Compound  Space group  Theory  Result
BaTc2Sb2  I4/mmm  r2SCAN+rVV10  volumetric mass density 7.55 g/cm^3; ΔE vs. competing phases 254 meV per atom; cohesive energy of the solid 4.52 eV per atom; DOS at the Fermi level 0.55 per eV per atom
V4Ru3Ge  Im-3m  DFT-r2SCAN  volumetric mass density 8.77 g/cm^3; cohesive energy of the solid 5.40 eV per atom; DOS at the Fermi level 0.83 per eV per atom
Ti2TaGe2  Cmmm  DFT-r2SCAN  average volume per atom 16.1 Å³/atom
LuGaI  P-3m1  r2SCAN+rVV10  volumetric mass density 7.55 g/cm^3; ΔE vs. competing phases -21 meV per atom; cohesive energy of the solid 4.11 eV per atom; DOS at the Fermi level 0.18 per eV per atom